{"compound": "tetragonal NaCu4P2", "space_group": "P4_2/mnm, No. 136", "method": "r2SCAN", "net spin moment [Bohr magnetons per atom]": 0.0}
{"compound": "tetragonal Cu2Mn3Te4", "space_group": "P-42m, No. 111", "method": "r2SCAN+rVV10", "net spin moment [Bohr magnetons per atom]": 0.0}
{"compound": "cubic Sr6Sn2NF", "space_group": "Fm-3m, No. 225", "method": "PBE", "net spin moment [Bohr magnetons per atom]": 0.0}
{"compound": "beta-BiI", "space_group": "C2/m, No. 12", "method": "r2SCAN+rVV10", "net spin moment [Bohr magnetons per atom]": 0.0}
{"compound": "Co3Pt", "space_group": "Pmmn", "method": "r2SCAN", "net spin moment [Bohr magnetons per atom]": 1.5}
{"compound": "FeAlF5", "space_group": "Immm", "method": "r2SCAN+U", "net spin moment [Bohr magnetons per atom]": 0.0}
{"compound": "cubic CsF", "space_group": "F-43m, No. 216", "method": "r2SCAN", "net spin moment [Bohr magnetons per atom]": 0.0}
{"compound": "UMnSbN", "space_group": "P4/nmm", "method": "r2SCAN+rVV10", "net spin moment [Bohr magnetons per atom]": 0.0}
{"compound": "tetragonal CuAlGe2As4", "space_group": "I-4, No. 82", "method": "r2SCAN", "net spin moment [Bohr magnetons per atom]": 0.0}
{"compound": "orthorhombic MnCuAs", "space_group": "Pnma, No. 62", "method": "r2SCAN", "net spin moment [Bohr magnetons per atom]": 0.0}
{"compound": "orthorhombic Au3InSb2", "space_group": "Cmcm, No. 63", "method": "r2SCAN+rVV10", "net spin moment [Bohr magnetons per atom]": 0.0}
{"compound": "orthorhombic SO2Cl2", "space_group": "Fdd2, No. 43", "method": "r2SCAN+rVV10", "net spin moment [Bohr magnetons per atom]": 0.0}
{"compound": "rhombohedral K2Sb", "space_group": "R-3m, No. 166", "method": "r2SCAN+rVV10", "net spin moment [Bohr magnetons per atom]": 0.0}
{"compound": "A-site-ordered double perovskite BaSmMn2O6", "space_group": "P4/mmm, No. 123", "method": "r2SCAN", "remark": "4f moments left out", "net spin moment [Bohr magnetons per atom]": 0.7}
{"compound": "rhombohedral La3SbSe3", "space_group": "R3c, No. 161", "method": "HSEsol", "net spin moment [Bohr magnetons per atom]": 0.0}
{"compound": "tetragonal BaSr3Cu8O16", "space_group": "P-4, No. 81", "method": "r2SCAN", "net spin moment [Bohr magnetons per atom]": 0.0}